{"formula": "CaZnO2", "sg": "Pnma", "xc": "DFT (r2SCAN)", "calculated energy band gap [eV]": 2.69}
{"formula": "tetragonal Cu3PtGa4", "sg": "P4/mmm, no. 123", "case": "in the Ir3PtGa4 lattice", "xc": "DFT (r2SCAN)", "calculated energy band gap [eV]": 0.00}
{"formula": "Cu4TaNb3O12", "sg": "C2", "xc": "hybrid DFT (HSE06)", "calculated energy band gap [eV]": 2.49}
{"formula": "NiPt", "sg": "Cmm2", "lab value": "Pt0.5Ni0.5 (alloy, disordered fcc, Fm-3m): band gap = 0 eV (a metal, no gap)", "xc": "hybrid DFT (HSE06)", "calculated energy band gap [eV]": 0.00}
{"formula": "(11-20) rhombohedral Au3Sb2 surface", "sg": "R-3m, no. 166", "case": "d_slab = 7.9 Å", "xc": "DFT (PBEsol)", "calculated energy band gap [eV]": 0.00}
{"formula": "(010) orthorhombic Ti3MoSi4 surface", "sg": "Cmc2_1, no. 36", "case": "d_slab = 9.9 Å", "xc": "r2SCAN+SOC", "calculated energy band gap [eV]": 0.00}
{"formula": "orthorhombic SrPdIn4", "sg": "Cmcm, no. 63", "xc": "DFT (r2SCAN)", "calculated energy band gap [eV]": 0.00}
{"formula": "GeSiC", "sg": "Imm2", "xc": "hybrid DFT (HSE06)", "remark": "doubtful", "calculated energy band gap [eV]": 0.35}
{"formula": "tetragonal WP4O12", "sg": "I-4, no. 82", "xc": "hybrid DFT (HSE06)", "calculated energy band gap [eV]": 2.09}
{"formula": "rhombohedral Pb2HgSnS4", "sg": "R-3m, no. 166", "xc": "GW (G0W0@r2SCAN)", "calculated energy band gap [eV]": 0.67}
{"formula": "tetragonal Ag2CuTaTe4", "sg": "P-42m, no. 111", "xc": "DD-r2SCANH with spin-orbit coupling", "calculated energy band gap [eV]": 1.97}
{"formula": "tetragonal Co4Al3", "sg": "I4/mmm, no. 139", "xc": "PBEsol+DMFT", "calculated energy band gap [eV]": 0.00}
{"formula": "tetragonal K2MgNiF6", "sg": "P4/mmm, no. 123", "xc": "hybrid DFT (HSE06)", "calculated energy band gap [eV]": 6.38}
{"formula": "rhombohedral Gd3CmZr4O14", "sg": "R-3m, no. 166", "xc": "hybrid DFT (HSE06)", "calculated energy band gap [eV]": 4.17}
{"formula": "cubic MoSeCl", "sg": "F-43m, no. 216", "xc": "hybrid DFT (HSE06)", "calculated energy band gap [eV]": 1.70}
{"formula": "tetragonal CdVPd2", "sg": "P4/mmm, no. 123", "case": "in the MgVPd2 lattice", "xc": "HISS", "calculated energy band gap [eV]": 0.00}
{"formula": "trigonal Co4Al4GaGe", "sg": "P-3m1, no. 164", "case": "superlattice period 1 + 1", "xc": "DFT-LDA", "calculated energy band gap [eV]": 0.00}
{"formula": "rhombohedral Pb3GeO8", "sg": "R-3, no. 148", "xc": "hybrid DFT (HSE06)", "calculated energy band gap [eV]": 0.26}
{"formula": "ZrNbSi", "sg": "Ima2", "xc": "hybrid DFT (HSE06)", "calculated energy band gap [eV]": 0.00}
{"formula": "CsCu2NiBr8", "sg": "C2/m", "xc": "hybrid DFT (HSE06)", "calculated energy band gap [eV]": 0.00}
{"formula": "hexagonal CsBr", "sg": "P6_3/mmc, no. 194", "lab value": "CsBr (CsCl type, Pm-3m): band gap = 7.3 eV (mostly low-temperature values)", "xc": "hybrid DFT (HSE06)", "calculated energy band gap [eV]": 5.44}
{"formula": "orthorhombic PtSe2", "sg": "Pnnm, no. 58", "lab value": "PtSe2 (1T, P-3m1): band gap = 0.62 eV (film, bilayer, scanning tunneling spectroscopy)", "xc": "MS0", "calculated energy band gap [eV]": 0.00}
{"formula": "rhombohedral Fe6Co", "sg": "R-3m, no. 166", "xc": "DFT (r2SCAN)", "calculated energy band gap [eV]": 0.00}
{"formula": "ZrNiRhIr", "sg": "Pmmm", "xc": "DFT (r2SCAN)", "calculated energy band gap [eV]": 0.00}